Compound & Functional & Remark & High-frequency dielectric constant & ε$_{s}$ \\
\hline
amorphous Hf62La30Ta8 oxide & r2SCAN+rVV10 & a learned potential made the glass & 4.26 & 21.4 \\
Ga$_{2}$O$_{3}$-SnO$_{2}$-ZnO glass (molar ratio 25.8:47.8:26.4) & r2SCAN+rVV10 & a learned potential made the glass & 4.02 & 14.2 \\
SiO$_{2}$-P$_{2}$O$_{5}$-B$_{2}$O$_{3}$-Al$_{2}$O$_{3}$ glass (molar ratio 78:12.2:5.5:4.3) & r2SCAN+rVV10 & a learned potential made the glass & 2.20 & 4.15 \\
La$_{2}$O$_{3}$-Y$_{2}$O$_{3}$ glass (39 mol% Y$_{2}$O$_{3}$, balance La$_{2}$O$_{3}$) & r2SCAN+rVV10 & a learned potential made the glass & 4.13 & 24.5 \\
SiO$_{1.17}$N$_{0.55}$ glass & r2SCAN+rVV10 & a learned potential made the glass & 2.75 & 5.20 \\
amorphous Si66Zr22Ba12 oxynitride with 66% N & r2SCAN+rVV10 & a learned potential made the glass & 4.19 & 12.7 \\
Nb$_{2}$O$_{5}$-BaO-SiO$_{2}$ glass (molar ratio 36.1:36.7:27.2) & r2SCAN+rVV10 & a learned potential made the glass & 3.59 & 15.7 \\
(TeO$_{2}$)$_{0.65}$(Li$_{2}$O)$_{0.15}$(ZnO)$_{0.2}$ glass & r2SCAN+rVV10 & a learned potential made the glass & 3.96 & 17.3 \\
amorphous In56Zn20Mg19Ga5 oxide & r2SCAN+rVV10 & a learned potential made the glass & 4.19 & 14.3 \\
amorphous Zn56In44 oxide & r2SCAN+rVV10 & a learned potential made the glass & 4.49 & 15.3 \\
Al$_{2}$O$_{3}$-SiO$_{2}$-BaO-SrO glass (molar ratio 55:24.8:12.4:7.8) & r2SCAN+rVV10 & a learned potential made the glass & 2.70 & 8.51 \\
amorphous Hf53Ba35Zr12 oxide & r2SCAN+rVV10 & a learned potential made the glass & 3.81 & 17.0 \\
Al$_{2}$O$_{3}$-SiO$_{2}$ glass (molar ratio 36.1:63.9) & r2SCAN+rVV10 & a learned potential made the glass & 2.47 & 6.07 \\
amorphous Ga42Si30W20In8 oxide & r2SCAN+rVV10 & a learned potential made the glass; the cells have voids & 2.99 & 7.76 \\
ZrO$_{2}$-SiO$_{2}$-Y$_{2}$O$_{3}$ glass (molar ratio 65.6:30.2:4.2) & r2SCAN+rVV10 & a learned potential made the glass & 3.87 & 15.6 \\
amorphous Si93Zr7 oxynitride with 20% N & r2SCAN+rVV10 & a learned potential made the glass; the cells have voids & 2.66 & 5.33 \\